r2SCAN meta-GGA predicts that Ru5NbTi4 in P4/mmm, No. 123 has a formation enthalpy of -0.72 eV/atom.

DFT (PBEsol) gives W5Ta2Ti in Pm, No. 6 a formation enthalpy of -0.06 eV/atom.

DFT (PBEsol) predicts that TaZr2CN2 in Imm2 has a formation enthalpy of -1.43 eV/atom.

r2SCAN meta-GGA gives RuSb3 in Im-3, No. 204 a formation enthalpy of -0.15 eV/atom.

r2SCAN+rVV10 gives Ge5Te6 in R-3m, No. 166 a formation enthalpy of -0.04 eV/atom.

r2SCANh predicts that Ti2Si2O7 in C2/m, No. 12 (no spin) has a formation enthalpy of -3.05 eV/atom.

optB88-vdW gives RuTi2 in Cmcm, No. 63 (remark: doubtful: it includes the strain energy of another functional's geometry) a formation enthalpy of -0.55 eV/atom.

r2SCAN meta-GGA gives La4O5 in P-3m1 a formation enthalpy of -3.40 eV/atom.

WC predicts that AuSi in P63/mmc has a formation enthalpy of 0.10 eV/atom.

r2SCAN meta-GGA gives V2B5 in C2/m (no spin) a formation enthalpy of -0.63 eV/atom.

HSE06 hybrid DFT gives TaNb4Ga3 in I4/mcm (remark: doubtful: it includes the strain energy of another functional's geometry) a formation enthalpy of -0.42 eV/atom.

PET-MAD-S 1.6 (machine-learned potential) gives ordered Mg0.75Cd0.25Te0.5S0.5 in Cmm2, No. 35 a formation enthalpy of -1.17 eV/atom.

DFT-LDA gives AuNaC2 in P4/mmm, No. 123 a formation enthalpy of 0.45 eV/atom.

rSCAN gives SnGeO3 in P21/m (remark: doubtful: it includes the strain energy of another functional's geometry) a formation enthalpy of -1.51 eV/atom.

PET-OMat-S (machine-learned potential) predicts that YZn3Ru2 in Cmmm has a formation enthalpy of -0.19 eV/atom.

HSE06 hybrid DFT gives Cd2Ag3LiGe2Se6Te2 in P1, No. 1 a formation enthalpy of -0.48 eV/atom.